First-principles data

Calculations on Ti5SbP2 (I4/mcm, no. 140) with r2SCAN yield a field gradient Vzz (Sb) of 7.02 ×10²¹ V/m², a field gradient's asymmetry (Sb) of 0.00, a quadrupole coupling size (Sb) of 92.2 MHz, a highest NQR line (Sb) of 27.7 MHz, a field gradient Vzz (P) of 3.30 ×10²¹ V/m² and a field gradient's asymmetry (P) of 0.06.
Calculations on Hf2Co3Ni (R-3m, no. 166) with r2SCAN yield a field gradient Vzz (Hf) of -2.85 ×10²¹ V/m², a field gradient's asymmetry (Hf) of 0.00, a quadrupole coupling size (Hf) of 233 MHz, a highest NQR line (Hf) of 49.9 MHz, a field gradient Vzz (Co) of 2.44 ×10²¹ V/m² and a field gradient's asymmetry (Co) of 0.43.
With r2SCAN, we obtain for ScMgZrRu (P4mm, no. 99) a field gradient Vzz (Sc) of 1.15 ×10²¹ V/m², a field gradient's asymmetry (Sc) of 0.00, a quadrupole coupling size (Sc) of 6.12 MHz, a highest NQR line (Sc) of 1.31 MHz, a field gradient Vzz (Mg) of 0.45 ×10²¹ V/m² and a field gradient's asymmetry (Mg) of 0.00.
With r2SCAN, we obtain for ScTiSi (P-62m, no. 189) a field gradient Vzz (Sc) of -0.91 ×10²¹ V/m², a field gradient's asymmetry (Sc) of 0.74, a quadrupole coupling size (Sc) of 4.83 MHz, a highest NQR line (Sc) of 0.973 MHz, a field gradient Vzz (Ti) of -2.39 ×10²¹ V/m² and a field gradient's asymmetry (Ti) of 0.14.
Calculations on CaCuZn3 (Cmcm, no. 63) with r2SCAN yield a field gradient Vzz (Ca) of 1.34 ×10²¹ V/m², a field gradient's asymmetry (Ca) of 0.14, a quadrupole coupling size (Ca) of 1.32 MHz, a highest NQR line (Ca) of 0.282 MHz, a field gradient Vzz (Cu) of -1.37 ×10²¹ V/m² and a field gradient's asymmetry (Cu) of 0.74.
Calculations on HfNi4B4 (P4_2/nmc, no. 137) with r2SCAN yield a field gradient Vzz (Hf) of -10.6 ×10²¹ V/m², a field gradient's asymmetry (Hf) of 0.00, a quadrupole coupling size (Hf) of 863 MHz, a highest NQR line (Hf) of 185 MHz, a field gradient Vzz (Ni) of 2.01 ×10²¹ V/m² and a field gradient's asymmetry (Ni) of 0.12.
Calculations on Nb3W2Mo3 (Immm, no. 71) with r2SCAN yield a field gradient Vzz (W) of -3.07 ×10²¹ V/m² and a field gradient's asymmetry (W) of 0.16.
Calculations on CeHfGe2O8 (I-4m2) with r2SCAN yield a field gradient Vzz (Ce) of 13.9 ×10²¹ V/m², a field gradient's asymmetry (Ce) of 0.00, a field gradient Vzz (Hf) of 6.85 ×10²¹ V/m², a field gradient's asymmetry (Hf) of 0.00, a quadrupole coupling size (Hf) of 558 MHz and a highest NQR line (Hf) of 120 MHz.